{"formula": "CsTcO4", "sg": "Pnma", "case": "electrons", "xc": "r2SCAN+SOC", "remark": "The electrons are so heavy that they may hop rather than move in bands, which the calculation assumes", "Seebeck coefficient α for a doping density of 1e+18/cm³ at 300 K [μV/K]": -697, "Seebeck coefficient α for a doping density of 1e+19/cm³ at 300 K [μV/K]": -499, "Seebeck coefficient α for a doping density of 1e+20/cm³ at 300 K [μV/K]": -307, "Seebeck coefficient α for a doping density of 1e+21/cm³ at 300 K [μV/K]": -149}
{"formula": "P63mc AlN(10-10) on Fm-3m PbTe(100)", "xc": "r2SCAN+rVV10", "W_sep [J/m²]": 0.766, "shortest interatomic distance across the interface [Å]": 2.49, "dipole-induced potential shift at the interface [eV]": 0.145}
{"formula": "β-La2WO6", "sg": "P212121", "case": "holes", "xc": "HSE06 hybrid DFT", "remark": "The holes are so heavy that they may hop rather than move in bands, which the calculation assumes", "Seebeck coefficient α for a doping density of 1e+18/cm³ at 300 K [μV/K]": 727, "Seebeck coefficient α for a doping density of 1e+19/cm³ at 300 K [μV/K]": 528, "Seebeck coefficient α for a doping density of 1e+20/cm³ at 300 K [μV/K]": 329, "Seebeck coefficient α for a doping density of 1e+21/cm³ at 300 K [μV/K]": 124}
{"formula": "rhombohedral Pb2AgLiI6", "sg": "R3, rhombohedral", "xc": "r2SCAN meta-GGA", "remark": "doubtful", "mh* (harmonic average over directions) [mₑ]": 1.450}
{"formula": "triclinic Np3AgRb2S8", "sg": "P1, triclinic", "xc": "r2SCAN+rVV10", "electron effective mass mn* (density of states) [mₑ]": 5.6, "conduction band effective density of states Nc at 300 K [cm^-3]": 3.3e+20, "energy offset of the next same-spin conduction band [eV]": 0.07, "spin splitting between the conduction band edges [eV]": 1.03, "effective mass (holes) [mₑ]": 1.7, "hole density-of-states effective mass [mₑ]": 2.0}
{"formula": "rock-salt VN", "sg": "Fm-3m", "expt.": "Debye temperature = 420 K (B1, calorimetric, computed per mole of metal atoms only, low-temperature specific heat)", "xc": "vdW-DF-cx", "longitudinal sound speed [km s⁻¹]": 9.44, "S-wave velocity VS [km s⁻¹]": 5.15, "Debye temperature [K]": 829}
{"formula": "hexagonal OsRb3Cl8", "sg": "P63mc, hexagonal", "xc": "r2SCAN+rVV10", "cell volume per atom [Å3/atom]": 29}
{"formula": "CsLiFe2Cl8", "sg": "C2/m", "xc": "HSE06 hybrid DFT", "max. abs. magnetic moment per Fe atom (within atomic spheres) [μB]": 3.94, "max. abs. magnetic moment per Cl atom (within atomic spheres) [μB]": 0.15}
{"formula": "tetragonal InCd2AgS4", "sg": "I-42m, tetragonal", "case": "(001)-oriented surface, a half layer of Cd termination above 2 S, from the bulk band edges", "xc": "HSE06 hybrid DFT", "E_vac − E_CBM [eV]": 4.2}
{"formula": "monoclinic ScSr2F7", "sg": "P21/c, monoclinic", "xc": "r2SCAN meta-GGA", "root mean square displacement (RMSD) of F along the crystallographic a axis at 298 K [Å]": 0.116, "F rms displacement from equilibrium along b, ⟨u_b²⟩^(1/2), at 298 K [Å]": 0.106, "u_rms,∥c(F, 298 K) [Å]": 0.104}
{"formula": "NH4CoPO4·H2O", "sg": "Pnma", "xc": "r2SCAN+U+rVV10", "CBM effective mass [mₑ]": 33.00}
{"formula": "triclinic Sn2PbZnP3Sb", "sg": "P1, triclinic", "case": "biaxial ε∥ = -1%, (100) plane", "xc": "GAM", "strain energy per atom [meV atom⁻¹]": 0.940, "mean biaxial stress (tension positive) [GPa]": -0.521}
{"formula": "ZrP2Se6", "sg": "P42/m", "xc": "r2SCAN+rVV10", "energy separation ΔE to the next valence band [eV]": 0.00}
{"formula": "orthorhombic Cu3BaO4", "sg": "Cmmm, orthorhombic", "case": "neutral missing Cu atom (v(Cu)), 2c site (0.5, 0, 0.5), under Cu-rich conditions", "xc": "r2SCAN meta-GGA", "formation energy before relaxation [eV]": 2.24}
{"formula": "triclinic Sr4Mg4HgCo3P8O32", "sg": "P1, triclinic", "xc": "r2SCAN+U", "density [g/cm3]": 4.19, "ΔE vs. competing phases [meV atom⁻¹]": 24}
{"formula": "glassy Si42.86N57.14 (at.%)", "case": "Si-site C (C(Si)), mean value for the sites sampled", "xc": "HSE06 hybrid DFT", "remark": "this method failed its lab check in oxides; a learned potential made the glass; the carrier often lies away from the defect", "(+1/0) charge transition level above the VBM [eV]": 0.55, "(+1/0) charge transition level below the CBM [eV]": 3.66}
{"formula": "triclinic Zn9Mn3P8O32", "sg": "P-1, triclinic", "xc": "r2SCAN+U", "45 component of the elastic stiffness tensor in Voigt notation [GPa]": 1.7, "46 component of the elastic stiffness tensor in Voigt notation [GPa]": 0.9, "56 component of the elastic stiffness tensor in Voigt notation [GPa]": -0.7}
{"formula": "La4SnTe2S", "sg": "Imma", "xc": "r2SCAN+rVV10", "Vzz(Sn) [×10²¹ V/m²]": -1.43, "EFG asymmetry (Sn)": 0.47, "Vzz(S) [×10²¹ V/m²]": -0.72, "EFG asymmetry (S)": 0.92, "absolute value of the nuclear quadrupole coupling constant of sulfur [MHz]": 1.21, "highest pure quadrupole resonance frequency of sulfur [MHz]": 0.687}
{"formula": "tetragonal NiCoScP2", "sg": "I-4m2, tetragonal", "xc": "r2SCAN meta-GGA", "ρλ along the worst axis [×10⁻¹⁶ Ω m²]": 38.7}
{"formula": "monoclinic NiCoIr2", "sg": "C2/m, monoclinic", "xc": "BLYP", "magnetic moment [μB/atom]": 0.6}
{"formula": "perovskite SrIrO3", "sg": "Pnma", "xc": "r2SCAN meta-GGA", "thermal pressure coefficient along the a axis at 300 K [MPa/K]": 2.5, "thermal pressure coefficient along the b axis at 300 K [MPa/K]": 4.4, "thermal pressure slope ∂Pth/∂T along c at 300 K [MPa/K]": 4.6}
{"formula": "tetragonal MgAg2GeTe4", "sg": "I-42m, tetragonal", "xc": "r2SCAN+rVV10", "maximum phonon frequency [cm-1]": 260, "frequency of the highest longitudinal optical (LO) mode at the Γ point [cm-1]": 260, "average phonon frequency [cm-1]": 121, "Debye temperature from the first moment of the phonon density of states [K]": 232, "maximum phonon gap width Δω_max [cm-1]": 52, "E_ZPE [meV atom⁻¹]": 22.5}
{"formula": "Y2CuGaGe2", "sg": "Pmm2", "xc": "r2SCAN meta-GGA", "unscreened Drude plasma energy [eV]": 3.75, "smallest eigenvalue of the unscreened plasma frequency tensor [eV]": 3.55, "lowest volume plasmon energy Ep [eV]": 14.83, "solar-weighted absorptance of an optically thick sample [%]": 50, "visible light transmission (VLT) through a 10 nm film [%]": 27, "width of the photon-energy range with hyperbolic dispersion [eV]": 0.00}
{"formula": "monoclinic Sn2PdSr2", "sg": "C2/m, monoclinic", "xc": "r2SCAN meta-GGA", "average partial charge on strontium by Bader partitioning [e]": 1.35, "average partial charge on palladium by Bader partitioning [e]": -1.04, "average partial charge on tin by Bader partitioning [e]": -0.83}